Simulation summary

Zr3Si2/Ge(110) by r2SCAN with HSE06 band edges → electron barrier 0.575 eV, hole barrier 0.0777 eV